Simulation summary

Task: estimate the r²SCAN+rVV10 result for La$_4$AuPTe$_2$ (P2/m, No. 10).
Answer: average interband contribution to Im(ε) in the 800–2500 nm range 19

Task: estimate the r2SCAN result for RuPtGa2 (P4/mmm).
Answer: average interband contribution to Im(ε) in the 800–2500 nm range 19

Task: estimate the r²SCAN+rVV10 result for SrAg3Sb2 (C2/m).
Answer: average interband contribution to Im(ε) in the 800–2500 nm range 10

Task: estimate the r2SCAN result for MoAgZn2 (P4/mmm).
Answer: average interband contribution to Im(ε) in the 800–2500 nm range 26

Q: What does r2SCAN give for Ca2AuSi3 (Fmmm)?
A: The average interband contribution to Im(ε) in the 800–2500 nm range is 16.

Q: What does r2SCAN give for Ba$_3$Pt$_2$Ag$_3$ (Cmcm, No. 63)?
A: The average interband contribution to Im(ε) in the 800–2500 nm range is 25.

Task: estimate the r2SCAN result for Y$_2$MgIr$_4$Si$_3$ (P$\bar{4}$m2, No. 115).
Answer: average interband contribution to Im(ε) in the 800–2500 nm range 27

Q: What does r2SCAN give for Pt9Al2Sn (P4/mmm)?
A: The average interband contribution to Im(ε) in the 800–2500 nm range is 26.